Simulation summary

We ran r2SCAN+rVV10 on hexagonal CsAs4O6I [P6/mmm] and found that its in-plane electron effective mass m*ab is 0.34 m0 and its me* along c is 1.1 m0.
We ran r2SCAN + SOC on electrons in monoclinic GaNaH3BP2O10 [C2/c] and found that its maximum S²σ/τ at 300 K is 3.0 ×10¹⁰ W/(m K² s), its maximum S²σ/τ at 600 K is 8.4 ×10¹⁰ W/(m K² s) and its maximum S²σ/τ at 900 K is 16 ×10¹⁰ W/(m K² s).
When tetragonal NaH2N [P-42_1m] (ε_biax = -1% in the (001) plane) is calculated with r2SCAN+D3(BJ), the lowest zone-center optical phonon frequency (negative if imaginary) is 147.8 cm^-1.
When rhombohedral Y3CeLi4S8 [R-3m] is calculated with r²SCAN, the mean atomic volume is 21.0 Å³ per atom.
When rock-salt GaTe [Fm-3m] (+2.25% biaxial strain in the (001) plane, other dimensions held) is calculated with LDA, the lowest zone-center optical phonon frequency (negative if imaginary) is 54.17 cm^-1.
When monoclinic PtCu2Y2Ba3O10 [C2/m] is calculated with r²SCAN, the average linear TEC at T = 100 K is 6.2 ×10⁻⁶ K⁻¹, the average linear TEC at T = 200 K is 9.3 ×10⁻⁶ K⁻¹, the average linear TEC at T = 300 K is 10.6 ×10⁻⁶ K⁻¹, the average linear TEC at T = 400 K is 11.3 ×10⁻⁶ K⁻¹, the average linear TEC at T = 500 K is 11.6 ×10⁻⁶ K⁻¹ and the average linear TEC at T = 700 K is 11.9 ×10⁻⁶ K⁻¹.
When the (110) facet of triclinic VCsS3 [P-1] (9.9 Å thin film) is calculated with LDA, the density of states within about 0.2 eV of the Fermi energy is 0.304 states/eV per atom, the spin polarisation near the Fermi level is -1.21 % and the maximum site-projected spin moment is 0.405 μB.
When the (10-11) surface of Ti6AlSi [P-6m2] (ending in TiAl over TiSi) is calculated with r²SCAN, the vacuum work function is 3.93 eV.
We ran r2SCAN + SOC on hexagonal perovskite barium vanadium trisulfide and found that its magnetocrystalline anisotropy K is 0.24 MJ/m³, its anisotropy energy E_ani is 0.16 meV per magnetic atom and its net spin magnetization is 0.10 T.
When an InAs0.1875Sb0.8125/In0.625Ga0.375Sb heterostructure on a (001) InAs0.1875Sb0.8125 substrate is calculated with HSE06 + SOC (remark: a layer has next to no gap), the conduction band step from InAs0.1875Sb0.8125 to In0.625Ga0.375Sb is 0.135 eV, the valence band step from In0.625Ga0.375Sb to InAs0.1875Sb0.8125 is -0.108 eV, the calculated band gap Eg of InAs0.1875Sb0.8125 is -0.016 eV and the calculated band gap Eg of In0.625Ga0.375Sb is 0.011 eV.
We ran LDA on tetragonal CdAgSeF [P4/nmm] (lattice fixed to that of AgPbSeF) and found that its density of states within about 0.2 eV of the Fermi energy is 0.174 states/eV per atom.
We ran r2SCAN+rVV10 on glassy Al0.38Sn0.35In0.27O1.68 (remark: a learned potential made the glass) and found that its optical dielectric constant is 3.77 and its static permittivity εs is 13.0.
When monoclinic C11H14N2O7S [P2_1] is calculated with r2SCAN+rVV10 shifted to the HSE06 gap, the n∞ is 1.67, the electronic contribution to the dielectric constant is 2.80, the RI at 589 nm is 1.70, the long-wavelength birefringence is 0.188, the birefringence Δn at 589 nm is 0.213 and the νd is 37.
We ran r2SCAN+rVV10 on tetragonal In2ZnSiAs4 [I-42m] and found that its calculated density is 5.27 g/cm3, its decomposition energy ΔEd (compound minus competing phases) is 27 meV/atom and its E_coh is 3.29 eV per atom.
We ran r²SCAN on a neutral Ti monovacancy (V_{Ti}) in hexagonal Ti3Mg2O8 [P6_3mc] and found that its change in total supercell magnetisation on introducing a vacancy is 2 μB.
When tetragonal Pd14CrMg [P4/mmm] is calculated with r²SCAN, the elastic modulus c11 is 255 GPa, the elastic modulus c12 is 99.3 GPa, the elastic modulus c13 is 151 GPa, the elastic modulus c33 is 208 GPa, the elastic modulus c44 is 75.5 GPa and the elastic modulus c66 is 27.7 GPa.